Simulation summary

crystal; space group; theory; result
orthorhombic SiSe₂; -; r2SCAN+D4; "unit cell volume 341.3 Å³; number of atoms in the cell 12; volume per atom 28.44 Å³"
cubic Mo₅V₃; Im3̄m, no. 229; DFT (PBEsol); "cell volume V (16 atoms) 230.0 Å³; volume per atom 14.37 Å³"
monoclinic VCsCl₆; C2/m, no. 12; PET-OMAD-S (machine-learned potential); conventional cell volume (16 atoms) 472.1 Å³
trigonal Bi₄PbTe₇; P3̄m1, no. 164; r2SCAN+rVV10; "unit-cell volume 418.1 Å³; number of atoms in the cell 12"
rhombohedral AlIn₂Sc₂N₅; R3m, no. 160; r2SCAN+D3(BJ)-ATM; "cell volume (hexagonal axes) 335.5 Å³; number of formula units Z 3"
orthorhombic Co₂Ir; Immm, no. 71; SevenNet-l3i5 (machine-learned potential); "unit-cell volume 72.29 Å³; number of atoms in the cell 6"
SiSn; F-43m; PET-MAD-S 1.6 (machine-learned potential); "cell volume V 219.1 Å³; number of formula units Z 4"
monoclinic Ag₂AsO₃F; C2/c, no. 15; SevenNet-0 (machine-learned potential); "unit cell volume 852.6 Å³; number of atoms in the cell 56"
RhIn2; I4/mcm; BEEF-vdW; "volume of the conventional unit cell 251.5 Å³; number of atoms in the cell 12"
cubic Cr₂Ca₃Si₃O₁₂; Ia3̄d, no. 230; r2SCAN meta-GGA; conventional cell volume (Z = 8) 1728 Å³
B2 PdAl; Pm3̄m, no. 221; DFT (PBEsol); "cell volume 28.17 Å³; number of atoms in the cell 2"
cubic LiTeF₆; Fm3̄m, no. 225; r2SCAN+D3(BJ); volume of the unit cell (32 atoms) 494.3 Å³